{"compound": "InAlN2", "space_group": "Pmn2_1, no. 31", "method": "PBEsol", "cell volume [Å³]": 101.9, "number of atoms in the cell": 8, "volume per atom [Å³]": 12.74}
{"compound": "K2NiF4-type Rb2MgF4", "space_group": "I4/mmm", "method": "AM05", "cell volume [Å³]": 231.9, "number of formula units Z": 2}
{"compound": "K2AgAuS2", "space_group": "C2/m, no. 12", "method": "r2SCAN", "cell volume (12 atoms) [Å³]": 322.3}
{"compound": "Nb6WPd", "space_group": "I4/mmm", "method": "PBEsol", "cell volume (16 atoms) [Å³]": 270.9, "volume per atom [Å³]": 16.93}
{"compound": "B2Al4NAs5", "space_group": "P3m1, no. 156", "method": "PBEsol", "cell volume (12 atoms) [Å³]": 220.3, "volume per atom [Å³]": 18.35}
{"compound": "AgHg2InSe4", "space_group": "I-42m, no. 121", "method": "rev-vdW-DF2", "cell volume [Å³]": 475.8, "number of atoms in the cell": 16}
{"compound": "Zr3RhIrIn3", "space_group": "P-6, no. 174", "method": "r2SCAN", "cell volume [Å³]": 160.9, "number of formula units Z": 1}
{"compound": "Ga2AlN3", "space_group": "P3m1", "method": "PBEsol", "cell volume [Å³]": 66.42, "number of formula units Z": 1}
{"compound": "Ni4MgGe", "space_group": "P-6m2, no. 187", "method": "r2SCAN", "cell volume [Å³]": 70.68, "number of formula units Z": 1, "volume per atom [Å³]": 11.78}
{"compound": "GaAl2Sb3", "space_group": "Cc", "method": "PET-OMat-S (machine-learned potential)", "cell volume [Å³]": 724.2, "number of atoms in the cell": 24, "volume per atom [Å³]": 30.17}
{"compound": "Sc5SbSe2Te7", "space_group": "P3m1", "method": "LDA", "cell volume (Z = 1) [Å³]": 404.6, "volume per atom [Å³]": 26.97}
{"compound": "NbP", "space_group": "I4_1md, no. 109", "method": "PBEsol", "cell volume [Å³]": 124.3, "number of formula units Z": 4}
{"compound": "CsH2SbO4", "space_group": "P2_1, no. 4", "method": "PBE+D3(BJ)", "cell volume [Å³]": 287.9, "number of formula units Z": 2}
{"compound": "Na2ZnSnO4", "space_group": "C2/m", "method": "PBE", "cell volume (Z = 2) [Å³]": 191.0}
{"compound": "BaSrMg2Ag2", "space_group": "Fmm2, no. 42", "method": "PET-MAD-S 1.6 (machine-learned potential)", "cell volume (24 atoms) [Å³]": 716.8}
{"compound": "MgNiS2", "space_group": "R-3m, no. 166", "method": "r2SCAN+rVV10", "cell volume (hexagonal axes, Z = 3) [Å³]": 190.0, "volume per atom [Å³]": 15.83}
{"compound": "CsSi", "space_group": "P-43n, no. 218", "method": "r2SCAN", "cell volume (Z = 32) [Å³]": 2524, "volume per atom [Å³]": 39.43}
{"compound": "LuPt2Ni", "space_group": "P4/mmm", "method": "PBEsol", "cell volume (4 atoms) [Å³]": 61.58}
{"compound": "PdNi3Si4", "space_group": "Pm, no. 6", "method": "MACE-MPA-0 (machine-learned potential)", "cell volume (Z = 1) [Å³]": 102.1}
{"compound": "NdRh3Si2", "space_group": "Imma, no. 74", "method": "r2SCAN", "cell volume (24 atoms) [Å³]": 387.4}
{"compound": "BaSc(BO3)2", "space_group": "C2/c, no. 15", "method": "r2SCAN", "cell volume (Z = 4) [Å³]": 534.8, "volume per atom [Å³]": 13.37}
{"compound": "Bi2GaReO8", "space_group": "Pm, no. 6", "method": "r2SCAN", "cell volume (Z = 1) [Å³]": 184.6}
{"compound": "CrNi2PtN", "space_group": "P4/mmm, no. 123", "method": "r2SCAN", "cell volume (5 atoms) [Å³]": 56.29, "volume per atom [Å³]": 11.26}
{"compound": "Ag5Pd", "space_group": "P-62m, no. 189", "method": "r2SCAN", "cell volume [Å³]": 101.1, "number of atoms in the cell": 6, "volume per atom [Å³]": 16.85}